Calculated properties

| formula | space group | functional | reaction energy ΔE_rxn for decomposition releasing Se(s) [eV per Se atom] | mass of selenium liberated in step 1 relative to initial sample mass [%] |
|---|---|---|---|---|
| KCuThSe3 | Cmcm | r2SCAN+rVV10 | 1.14 | 6.9 |
| příbramite (CuSbSe₂) | - | r2SCAN+rVV10 | 0.49 | 46.0 |